DFT results

According to DFT (PBEsol), Y2Co5Sb2 [P4/mmm] has a cell volume (9 atoms) of 149.5 Å³ and a volume per atom of 16.61 Å³.
According to r²SCAN+D3(BJ), triclinic C6H12N2Te4 [No. 2] has a cell volume (24 atoms) of 316.5 Å³ and a volume per atom of 13.19 Å³.
At the r2SCAN meta-GGA level, YGe2 [I41/amd] shows a cell volume of 259.6 Å³ and a number of atoms in the cell of 12.
At the PBE+U level, tetragonal GdCr4Al8 [No. 139] shows a cell volume (26 atoms) of 405.9 Å³ and a volume per atom of 15.61 Å³.